Calculated properties

SrBa₂As₄ [No. 43], V(As), Wyckoff site 16b, x = 0.09, y = 0.33, z = 1.0, growth conditions minimizing the defect formation energy by r²SCAN+rVV10 with HSE06 band edges (remark: further charges may be stable) => charge-state +2 formation energy (E_F at the VB maximum) 0.60 eV, charge-state +1 formation energy (E_F at the VB maximum) 0.31 eV, charge-state 0 formation energy (E_F at the VB maximum) 1.47 eV
scheelite-type MoSrO₄ [No. 88], Moᵢ, in the growth environment that most promotes this defect by r²SCAN with HSE06 band edges (remark: further charges may be stable) => charge-state +4 formation energy (E_F at the VB maximum) -7.22 eV, charge-state +3 formation energy (E_F at the VB maximum) -6.06 eV, charge-state +2 formation energy (E_F at the VB maximum) -3.91 eV, charge-state 0 formation energy (E_F at the VB maximum) 2.97 eV
huntite-type HoAl₃B₄O₁₂, Mg(Al), in the growth environment that most promotes this defect by r²SCAN with HSE06 band edges (remark: further charges may be stable) => charge-state 0 formation energy (E_F at the VB maximum) 1.65 eV, charge-state -1 formation energy (E_F at the VB maximum) 3.40 eV
Al₂MgSe₄ [No. 166], Sc(Mg), in the growth environment that most promotes this defect by r²SCAN+rVV10 with HSE06 band edges (remark: further charges may be stable) => charge-state +1 formation energy (E_F at the VB maximum) -1.43 eV